PbHgF6 (R-3)
functional: r2SCAN meta-GGA
energy above the convex hull: 0.0 meV per atom
crystal binding energy relative to isolated atoms: 2.97 eV per atom
mass density: 6.77 g cm⁻³
energy of formation including the spin-orbit interaction: -1.857 eV per atom

FeO$_3$Rb$_3$ (C2/m, monoclinic)
functional: HSE06 hybrid DFT
calculated energy band gap: 3.53 eV

C$_3$CrSiTa (P3m1, trigonal)
functional: GGA-PBEsol
formation enthalpy: 0.19 eV per atom

Cu$_2$Se$_3$ (010) surface (Pmma, orthorhombic)
functional: r2SCAN meta-GGA
WF: 5.38 eV

Cu$_2$La$_3$Zn$_3$ (Cmcm, orthorhombic)
functional: r2SCAN meta-GGA
bulk elastic modulus: 52 GPa

Cl$_5$FrSn$_2$ (I4/mcm, tetragonal), 119Sn Mössbauer spectrum
functional: r²SCAN+rVV10
isomer shift (IS) at the Sn site relative to CaSnO$_3$ or SnO$_2$: 4.00 mm/s
nuclear quadrupole splitting of Sn: -1.33 mm/s
principal EFG component V$_{zz}$ at the Sn site: 14.6 ×10²¹ V/m²
asymmetry parameter η of the Sn EFG tensor: 0.77

SiO$_2$ (silicon dioxide) (C2/m, monoclinic)
functional: r2SCAN meta-GGA
Si 3p electron count per atom (filled states): 0.9
silicon 3p band centre (filled states only, valence band top at zero): -4.64 eV
O 2p electron count per atom (filled states): 5.2
oxygen 2p band centre (filled states only, valence band top at zero): -2.78 eV

Al$_7$CuSr$_2$ (P$\bar{4}$m2, tetragonal)
functional: r2SCAN meta-GGA
plasma frequency: 4.14 eV
Fermi velocity v$_F$ (rms): 7.44 ×10⁵ m/s
interconnect figure of merit ρλ: 22.6 ×10⁻¹⁶ Ω m²
minimum plasma energy ħω_p: 1.93 eV
plasma frequency along the direction where it is highest: 4.88 eV
ρ$_{0λ}$ along the best axis: 16.8 ×10⁻¹⁶ Ω m²

Na$_2$S$_5$ (sodium pentasulfide) (Pba2, orthorhombic)
functional: r²SCAN shifted to the HSE06 gap
calculated optical absorption onset relative to E$_g$: 0.17 eV
optical absorption coefficient for vertical transitions at a wavelength of 589 nm: 0.00 per μm
ideal solar cell efficiency η (thickness L = 0.5 μm, direct absorption): 8.0 %

As$_2$O$_5$(100) on an AlSb(100) substrate
functional: r²SCAN+rVV10 with HSE06 band edges
valence band discontinuity ΔE$_v$ (positive if higher in the film): -3.91 eV
conduction band discontinuity ΔE$_c$ (positive if higher in the film): -1.68 eV

LaNi$_2$Sn$_2$ (I4/mmm, tetragonal)
functional: r2SCAN meta-GGA
plasma frequency: 4.53 eV
Fermi velocity v$_F$ (rms): 4.65 ×10⁵ m/s
interconnect figure of merit ρλ: 12.4 ×10⁻¹⁶ Ω m²
minimum plasma energy ħω_p: 4.27 eV
plasma frequency along the direction where it is highest: 5.01 eV
ρ$_{0λ}$ along the best axis: 10.8 ×10⁻¹⁶ Ω m²

Cu2Ga2Te3Se (C2)
functional: r²SCAN with spin–orbit coupling
remark: The undoped crystal's own electrons and holes change the coefficient by 10 μV/K or more up to 10¹⁹ per cm³ at 900 K, and the second set's often at heavier doping and lower temperature too. Those values hang on the gap, and on giving electrons and holes the same relaxation time. r2SCAN usually makes a gap too narrow. HSE06 gives these bands a gap of 1.19 eV
relaxation-time-normalized conductivity at 300 K (undoped, third-highest principal value): 1.1e-05 ×10¹⁸ per Ω m s
relaxation-time-normalized conductivity at 600 K (undoped, third-highest principal value): 0.0088 ×10¹⁸ per Ω m s
relaxation-time-normalized conductivity at 900 K (undoped, third-highest principal value): 0.11 ×10¹⁸ per Ω m s